Simulation summary

- cubic Laves phase SrAl2: DFT (r2SCAN) electrical resistivity at 300 K 17.0 μΩ cm